{"compound": "BaSr2MgSi2O8", "space_group": "P-3m1", "system": "electrons", "method": "r²SCAN+SOC", "highest power factor over relaxation time (with a coefficient of at least 100 microvolt per K, 600 K) [×10¹⁰ W/(m K² s)]": 7.6, "highest power factor over relaxation time (with a coefficient of at least 100 microvolt per K, 900 K) [×10¹⁰ W/(m K² s)]": 16}
{"compound": "La2Pt4Al5", "space_group": "Fmmm, orthorhombic", "method": "r2SCAN", "reflectance (450 nm) [%]": 46, "reflectance (550 nm) [%]": 53, "reflectance (633 nm) [%]": 52, "reflectance (650 nm) [%]": 51}